DFT results

Formula  Symmetry  Method  Result
AuGaO₂  P6₃/mmc  r2SCAN  unit cell volume 96.24 Å³; number of atoms in the cell 8
L12 TiAl₃  Pm-3m  SevenNet-0 (machine-learned potential)  conventional cell volume 63.01 Å³; number of formula units Z 1; volume per atom 15.75 Å³
CoGaGe  F-43m  vdW-DF3-opt2  volume of the conventional unit cell 175.8 Å³; number of atoms in the cell 12; volume per atom 14.65 Å³
GaAlNSb  P3m1  PW91  unit cell volume 79.67 Å³; number of atoms in the cell 4; volume per atom 19.92 Å³
MoN₂  P6₄22  BEEF-vdW  volume of the unit cell (9 atoms) 188.2 Å³
ScAlCO  R-3m  HSE06  unit cell volume (hexagonal axes, Z = 6) 277.2 Å³; volume per atom 11.55 Å³
Hf₃Zr₄N₇  Immm  PET-MAD-S 1.6 (machine-learned potential)  unit cell volume (28 atoms) 334.4 Å³
RhAl₈  I4/mmm  SevenNet-l3i5 (machine-learned potential)  conventional cell volume 281.6 Å³; number of formula units Z 2